DFT results

Formula, Symmetry, Functional, Result
KNaW₂O₆, P4/mmm, r²SCAN, magnetic moment 0.0 μB/atom
Sr₈P₅F, I4̄, r2SCAN+rVV10, electron density of states mass 0.41 m_e; effective density of conduction states at 300 K 6.7e+18 per cm³; distance to the next conduction band 0.64 eV; hole mass 0.90 m_e; hole density of states mass 1.6 m_e; effective density of valence states at 300 K 5.2e+19 per cm³